First-principles data

Q: What does r2SCAN+rVV10 give for orthorhombic BaMnSb₂ (space group Imm2)?
A: The density is 5.92 g/cm³, the energy above the convex hull of competing phases is -22 meV per atom and the cohesive energy per atom is 3.64 eV per atom.

Q: What does r2SCAN+U give for triclinic Mn₆V₂O₁₁ (space group P1̄)?
A: The density is 3.69 g/cm³.